Calculated properties

monoclinic ZnTiSiO$_{5}$ [No. 9] | r2SCAN shifted to the HSE06 gap | long-wavelength limit of the optical refractive index n$_{∞}$ 1.90 | high-frequency dielectric constant 3.62 | refractive index n (λ = 589 nm) 1.95 | long-wavelength birefringence 0.066 | Δn(589 nm) 0.073 | reciprocal dispersive power 29